First-principles data

According to HSE06+SOC, LiMoS₂ (lithium molybdenum sulfide) (P1̄, triclinic) has a 900 K conductivity-to-relaxation-time ratio (undoped) of 0.00079 ×10¹⁸ per Ω m s. According to r2SCAN+SOC, n-type conduction in Pd₂Sc₂O₇ (palladium scandium oxide) (Fd3̄m, cubic) has a Seebeck coefficient at room temperature and a carrier concentration of 1e+18 cm⁻³ of -560 μV K⁻¹, a Seebeck coefficient at room temperature and a carrier concentration of 1e+19 cm⁻³ of -363 μV K⁻¹, a Seebeck coefficient at room temperature and a carrier concentration of 1e+20 cm⁻³ of -175 μV K⁻¹ and a Seebeck coefficient at room temperature and a carrier concentration of 1e+21 cm⁻³ of -50 μV K⁻¹. According to r2SCAN+rVV10 with HSE06 band edges, orthorhombic AlGaN₂ (100) [wurtzite (11-20)] grown on cubic BN (110) has a barrier height for holes going from AlGaN₂ to BN of 0.271 eV and a barrier height for electrons going from BN to AlGaN₂ of -1.13 eV. At the r2SCAN meta-GGA level, Ba7PdAu4 (Cm) shows an elastic stiffness C44 of 6.6 GPa, an elastic stiffness C55 of 8.3 GPa, an elastic stiffness C66 of 15.6 GPa, an elastic stiffness C15 of -1.0 GPa, an elastic stiffness C25 of 0.2 GPa and an elastic stiffness C35 of 1.3 GPa. According to HSEsol, Cr₂Mn₃Al intermetallic (P4/mmm, tetragonal) (+3% biaxial (001) strain at constant perpendicular cell length) has a lowest Γ-point phonon frequency excluding acoustic modes (imaginary reported as negative) of 99.40 cm⁻¹. At the r2SCAN+rVV10 level, P21/c Pb2O3(100) on P-4m2 CdZnTe2(100) [zincblende (110)] shows a work of separation W_sep of 0.30 J/m², a shortest distance across the interface of 2.27 Å and an interfacial dipole energy of -1.14 eV. According to r2SCAN meta-GGA, SrHfV₂O₈ (strontium hafnium vanadium oxide) (C2/m, monoclinic) has a distance between the nearest vanadium and oxygen atoms of 1.64 Å, a distance between the nearest hafnium and oxygen atoms of 2.05 Å and a distance between the nearest strontium and oxygen atoms of 2.57 Å. According to SCAN+rVV10, Ga₂SiGeTe₂ (Cm, monoclinic) has a calculated electronic band gap of 0.6 eV. At the r2SCAN meta-GGA level, Hf₄MoIn₃ intermetallic (P4/mmm, tetragonal) shows a mean atoms-in-molecules (AIM) basin volume for Hf of 17.6 Å^3, a mean atoms-in-molecules (AIM) basin volume for Mo of 21.3 Å^3 and a mean atoms-in-molecules (AIM) basin volume for In of 25.2 Å^3. According to HSE06 hybrid DFT, NaCs₂GeSb₂ (Ibam, orthorhombic) has a bandgap calculated with spin–orbit coupling (SOC) of 0.00 eV. At the r2SCAN meta-GGA level, a (100) film of Ta2NbAl2 (about 14 Å thick (on the ordered crystal's own axes), with Ga for the outermost Al) shows a work function of 4.4 eV. At the r2SCAN+rVV10 level, CsScIn₂Br₆ (cesium scandium indium bromide) (P2₁/c, monoclinic) shows a ΔHf of -1.5 eV per atom.